Calculated properties

chalcopyrite CuGaTe2 (I-42d), Ni on Cu's site
functional: r2SCAN+rVV10 with HSE06 band edges
transition level above valence band (+1/0): 0.29 eV
transition level below conduction band (+1/0): 1.10 eV
transition level above valence band (0/-1): 0.80 eV
transition level below conduction band (0/-1): 0.60 eV

HgTa₂O₆ (Pbcn, #60), temperature: 300, mass of: Hg, mass: 65.4
functional: Boltzmann equation in the hybrid HSE06, with Hg's mass set to 65.4
share of the lattice thermal conductivity that is tunnelling between modes at 300 K by the Boltzmann equation in HSE06, with one element's mass changed: 24.05 %
share of the heat-carrying phonons' scattering that is by four-phonon collisions at 300 K by the Boltzmann equation in HSE06, with one element's mass changed: 9.4 %
free path beyond which half of the heat is carried at 300 K by the Boltzmann equation in HSE06, with one element's mass changed: 17.9 nm
lattice thermal conductivity along a at 300 K by the Boltzmann equation in HSE06, with one element's mass changed: 3.12 W/(m K)
lattice thermal conductivity along b at 300 K by the Boltzmann equation in HSE06, with one element's mass changed: 2.39 W/(m K)
lattice thermal conductivity along c at 300 K by the Boltzmann equation in HSE06, with one element's mass changed: 3.41 W/(m K)

Hf2TaSe6 (R-3), sheet, 1 layer
functional: rVV10
cleavage energy: 0.43 J/m²

RbFeP₂O₇ (P2₁/c, #14)
functional: r2SCAN+U
elastic constant (C44): 29.3 GPa
elastic constant (C55): 37.9 GPa
elastic constant (C66): 56.7 GPa
elastic constant (C15): 0.7 GPa
elastic constant (C25): 5.7 GPa
elastic constant (C35): 0.4 GPa

CH₃ClN₄O₄ (P2₁/c, #14)
functional: r2SCAN+rVV10 shifted to the HSE06 gap
refractive index at 589 nm (at 17° from c): 1.55
refractive index at 589 nm (at 31° from a): 1.70
refractive index at 589 nm (along b): 1.71

Ru₂Pt (I4/mmm, #139)
functional: DFT (r2SCAN)
unscreened plasma energy of free electrons: 7.78 eV
least unscreened plasma energy over polarisations: 5.86 eV
plasmonic quality −ε1/ε2 at 633 nm: 0.73
sunlight absorbed by an opaque piece: 21 %
daylight through a 10 nm film: 8 %
width of hyperbolic range: 0.00 eV

Ag₂In₂GeSe₆ (Cc, #9)
functional: HSE06 + SOC
undoped Seebeck coefficient (best conducting, 900 K): -669 μV/K
undoped Seebeck coefficient (second, 900 K): -635 μV/K
undoped Seebeck coefficient (third, 900 K): -580 μV/K

Pd₂AgZn (P4/mmm, #123)
functional: DFT (r2SCAN)
volume: 15.0 Å³ per atom

Hf₂N₂S (Immm, #71), v_N
functional: DD-RSH-CAM
transition level above valence band (0/-1): 3.18 eV
transition level below conduction band (0/-1): 0.35 eV
transition level above valence band (-1/-2): 3.33 eV
transition level below conduction band (-1/-2): 0.19 eV
transition level above valence band (-2/-3): 3.48 eV
transition level below conduction band (-2/-3): 0.04 eV

Ca₃GeCl₃ (Pm3̄m, #221)
functional: r2SCAN+rVV10
bulk modulus: 38 GPa

D019 Ti₃Sn
functional: optB88-vdW
volume: 18.0 Å³ per atom

InRuO₄ (P2₁/c, #14)
functional: DFT (r2SCAN)
net magnetic moment: 0.00 μB per atom

C14H12CuN4O4 (C2/c)
functional: r2SCAN+rVV10
calculated band gap: 1.91 eV

YScS₂ (P4/mmm, #123)
functional: PET-OMAD-S (machine-learned potential)
shear modulus (Hill average): 46.41 GPa
Young's modulus (Hill average): 120.4 GPa
highest zone-centre vibration of the computed cell: 348.0 cm⁻¹
energy of mixing from YS and ScS in the Fm-3m structure: 38.84 meV/atom
Poisson's ratio (Hill average): 0.297
longitudinal speed of sound in a polycrystal: 6.070 km/s

GeS2 (Pna21)
functional: HSE06+BSE
binding energy of the lowest direct exciton: 0.465 eV
energy of the lowest bright exciton: 3.071 eV
refractive index at 589 nm with excitons: 2.635
measured: GeS2 (amorphous): refractive index 2.2 (at 589 nm)

Sc₂Zr₃N₄ (C2/m, #12)
functional: linear response in r2SCAN
electron-phonon coupling λ: 0.51

Ca₄SbAsO (I4mm, #107)
functional: DFT (r2SCAN)
bulk over shear modulus: 1.38
longitudinal sound speed: 5.40 km/s
transverse sound speed: 3.27 km/s
mean sound speed: 3.62 km/s
Debye temperature: 372 K
minimum lattice thermal conductivity: 0.79 W/(m K)

ζ-Fe2N-type W₂C, isolated Ir solute atom
functional: DFT (r2SCAN)
remark: it replaces W
heat of solution at saturation: 1.88 eV
change of volume: -0.3 Å³ per solute atom

SrMnGe (P4/nmm, #129), absolute temperature 300 K
functional: r2SCAN+rVV10
frequency below which heat is carried in 100 nm grains (50%): 92 cm-1
frequency below which heat is carried in 100 nm grains (90%): 137 cm-1

MnTeI (Pmmn, #59)
functional: r2SCAN+rVV10
states at the Fermi level per eV per atom of its element (Mn 3d): 0.28
states at the Fermi level per eV per atom of its element (Te 5s): 0.008
states at the Fermi level per eV per atom of its element (Te 5p): 0.82
states at the Fermi level per eV per atom of its element (I 5p): 0.35

EuAgMo2O8 (I-4)
functional: DFT (r2SCAN)
calculated band gap: 0.11 eV

ordered Na₀.₅Li₀.₅ZnH₃ (C2/c, #15)
functional: DFT (r2SCAN)
hole mass (along b): 1.1 m_e
hole mass (at 13° from [10−1]): 1.8 m_e
hole mass (at 22° from [101]): 2.8 m_e

P4₁2₁2 Ti₅Si₄(001) contact on I4̄2d CuBS₂(103)
functional: r2SCAN+rVV10 with HSE06 band edges
remark: this method failed a lab check: a barrier's change between two metals on one substrate
electron barrier: 1.20 eV
hole barrier: 1.54 eV

Pr₃Ni₄Ge₄ (Immm, #71)
functional: DFT (r2SCAN)
absorption of a small sphere in water (400 to 700 nm): 20 μm²/μm³
absorption of a small sphere in water (700 to 1350 nm): 7.5 μm²/μm³